Computed values

insoluble anhydrite (calcium sulfate); HSEsol; cell volume V (24 atoms): 299.0 Å³
YAu2Si2 (I4/mmm, no. 139); HISS; cell volume V (Z = 2): 181.9 Å³
Sc6Rh4Sn (P-6m2); r2SCAN meta-GGA; cell volume V (Z = 1): 209.1 Å³
ZrTa2Si3 (P-3m1); MACE-MPA-0 (machine-learned potential); cell volume V: 104.6 Å³; number of atoms in the cell: 6
Cu3TaSe3S (R3m); PET-OMat-S (machine-learned potential); cell volume V (hexagonal axes, Z = 3): 545.1 Å³
GeHfO4 (F-43m, no. 216); DFT-LDA; cell volume V: 592.4 Å³; number of atoms in the cell: 24
CeSn3O8 (Pm-3m, no. 221); r2SCAN+rVV10; cell volume V: 138.3 Å³; number of atoms in the cell: 12
Ca2IrGaN (P4/mmm, no. 123); HSE12+SOC; cell volume V: 95.10 Å³; number of atoms in the cell: 5
Sn7C (P-43m, no. 215); r2SCAN meta-GGA; cell volume V: 237.9 Å³; number of atoms in the cell: 8
LaLuN2 (R-3m, no. 166); HSEsol; cell volume V (hexagonal axes): 186.2 Å³; number of atoms in the cell: 12; volume per atom: 15.52 Å³
Te2P2Se (R-3m); PBEsol+D3; cell volume V (hexagonal axes, Z = 3): 353.1 Å³
nickel oxide (NiO) (R-3m, no. 166); PBE+U; cell volume V (hexagonal axes, 6 atoms): 57.33 Å³
beta-K2SO4-type thallium selenate; vdW-DF3-opt2; cell volume V: 521.6 Å³; number of atoms in the cell: 28
Li2RhAl (F-43m, no. 216); PET-MAD-S 1.6 (machine-learned potential); cell volume V: 211.4 Å³; number of formula units Z: 4; volume per atom: 13.21 Å³
Pb2YSbO6 (Fm-3m, no. 225); MACE-MPA-0 (machine-learned potential); cell volume V: 597.8 Å³; number of formula units Z: 4
AgCu3V4O12 (Im-3); r2SCAN meta-GGA; cell volume V (Z = 2): 381.2 Å³
NiV3S6 (C2/m, no. 12); r2SCAN meta-GGA; cell volume V: 334.4 Å³; number of atoms in the cell: 20
NbSbO5 (P4/n, no. 85); PET-OMat-S (machine-learned potential); cell volume V: 201.2 Å³; number of formula units Z: 2; volume per atom: 14.37 Å³
Hf6SnBi2 (P-62c, no. 190); DFT (PBEsol); cell volume V (18 atoms): 401.0 Å³
sodium chloride (NaCl) (P42/mnm, no. 136); MS1; cell volume V: 245.8 Å³; number of atoms in the cell: 8
ordered SnTe0.5Se0.5 (P4/mmm, no. 123); DFT (PBE); cell volume V: 121.3 Å³; number of atoms in the cell: 4
AgHg2GaO4 (I-42m, no. 121); MS1; cell volume V (Z = 2): 253.9 Å³
ZrCo2Sn (I4/mmm); HSE06 hybrid DFT; cell volume V (Z = 2): 125.0 Å³
SrMg7Zn8Si16As32 (I-4, no. 82); r2SCANh; cell volume V (128 atoms): 2902 Å³
Sc2Cu3In2 (R-3m, no. 166); HSE06 hybrid DFT; cell volume V (hexagonal axes, Z = 3): 392.3 Å³
BaSrOTe (P4/nmm, no. 129); r2SCAN meta-GGA; cell volume V: 238.4 Å³; number of atoms in the cell: 8
bismuth sulfate (Bi2(SO4)3) (C2/c, no. 15); r2SCAN meta-GGA; cell volume V: 971.0 Å³; number of atoms in the cell: 68; volume per atom: 14.28 Å³
ordered Zr0.75Ti0.25Li (I4mm, no. 107); DFT (PBEsol); cell volume V: 323.8 Å³; number of atoms in the cell: 16
diplatinum silicide (Pt2Si) (I4/mmm, no. 139); PET-OMAD-S (machine-learned potential) (remark: doubtful); cell volume V (Z = 2): 91.41 Å³
NbPt (P63/mmc, no. 194); PW91; cell volume V: 77.88 Å³; number of atoms in the cell: 4
Ga7AsP3Sb3 (R3, no. 146); DFT (PBEsol); cell volume V (hexagonal axes, Z = 3): 1016 Å³
Zr2PdCu3Al2 (P3m1); SOGGA; cell volume V (8 atoms): 123.4 Å³; volume per atom: 15.43 Å³